{"compound": "CuClF₄", "space_group": "No. 13", "method": "HSE", "calculated E_gap [eV]": 1.46}
{"compound": "stannite Cu₂CoSnSe₄ (001)", "system": "terminated by a half layer of Cu, with 2 Se beneath", "method": "r²SCAN", "site-projected magnetic moment of the outermost Co atoms [μB]": 2.31}
{"compound": "RhBO₃", "space_group": "No. 167", "method": "r²SCAN", "electron DOS effective mass [m0]": 4.3, "300 K effective density of conduction-band states NC [per cm³]": 2.2e+20, "E_CB2 − E_CB1 [eV]": 0.61, "hole effective mass [m0]": 3.2, "density-of-states mass md* for holes [m0]": 11, "effective density of states for holes at T = 300 K [per cm³]": 9.6e+20}
{"compound": "Rh5Ir2Pt", "space_group": "I4/mmm", "method": "r²SCAN", "unscreened Drude plasma frequency ħω_p [eV]": 7.91, "lowest of the three principal unscreened plasma energies [eV]": 7.28, "lowest-energy plasmon [eV]": 22.51, "plasmonic figure of merit −ε′/ε″ at 633 nm": 1.0, "solar absorptance αs (opaque) [%]": 17, "daylight transmission at 10 nm thickness [%]": 10}
{"compound": "LaMo₅", "space_group": "No. 123", "method": "HSE", "lowest zone-center optical phonon frequency (negative if imaginary) [cm⁻¹]": 55.71}
{"compound": "Ta₅W₄", "space_group": "No. 139", "method": "Eliashberg theory (on r2SCAN's linear response, with PBEsol's spin-orbit correction)", "Sommerfeld constant from r2SCAN with any spin-orbit coupling correction included [mJ/(mol K²)]": 22.28, "anisotropic Migdal–Eliashberg critical temperature Tc (r²SCAN, SOC-corrected where applicable) [K]": 0.4, "dimensionless e-ph coupling constant": 0.412, "isotropic Eliashberg Tc (r2SCAN, SOC-corrected where applicable) [K]": 0.3, "defect-free London length λL calculated with r2SCAN, including the spin-orbit correction if any [nm]": 41, "intrinsic coherence length ξ0 (r²SCAN, SOC-corrected where applicable) [nm]": 1643}
{"compound": "ZnInAlO4", "space_group": "Cmcm", "method": "HSE", "static dielectric constant": 11.5}
{"compound": "Y₃Au₄", "space_group": "No. 148", "method": "r²SCAN", "reflectance at 450 nm [%]": 40, "reflectance at 550 nm [%]": 59, "reflectance at 633 nm [%]": 66, "reflectance at 650 nm [%]": 68}
{"compound": "La2WC3", "space_group": "Cmce", "method": "r²SCAN", "calculated SOC-corrected minimum direct gap [eV]": 0.37}
{"compound": "BaCaGe", "space_group": "No. 62", "method": "G0W0 from r2SCAN", "calculated smallest vertical QP gap minus fundamental QP gap (G₀W₀ without e–h interaction) [eV]": 0.00}
{"compound": "Li₆CoF₈", "space_group": "No. 225", "method": "r2SCAN+U", "energy above the ground-state hull [meV/atom]": 49, "crystallographic density Dx [g/cc]": 3.08}
{"compound": "BaSrAuSb", "space_group": "No. 216", "system": "p-type carriers", "method": "r2SCAN with spin–orbit coupling", "remark": "The undoped crystal's own electrons and holes change the coefficient by 10 μV/K or more up to 10¹⁹ per cm³ at 900 K, and the second set's often at heavier doping and lower temperature too. Those values hang on the gap, and on giving electrons and holes the same relaxation time. r2SCAN usually makes a gap too narrow. HSE06 gives these bands a gap of 0.85 eV", "Seebeck coefficient S at T = 300 K and doping concentration 1e+18 cm⁻³ [μV K⁻¹]": 525, "Seebeck coefficient S at T = 300 K and doping concentration 1e+19 cm⁻³ [μV K⁻¹]": 329, "Seebeck coefficient S at T = 300 K and doping concentration 1e+20 cm⁻³ [μV K⁻¹]": 150, "Seebeck coefficient S at T = 300 K and doping concentration 1e+21 cm⁻³ [μV K⁻¹]": 61}
{"compound": "ScIr₂SiB", "space_group": "No. 107", "method": "r²SCAN", "K0 [GPa]": 220}
{"compound": "K2Cu2NiF6", "space_group": "C2/m", "method": "r2SCAN+U", "volume per atom [A^3/atom]": 14.7}
{"compound": "Y₄Ge₅Si₂", "space_group": "No. 10", "method": "r²SCAN", "volume per atom [A^3/atom]": 20.9}
{"compound": "C₁₂H₁₂BIN₈Pb (010)", "space_group": "No. 2", "system": "I-terminated, with N beneath, from the bulk band edges", "method": "r2SCAN+rVV10", "surface electron affinity (EA) [eV]": 2.21}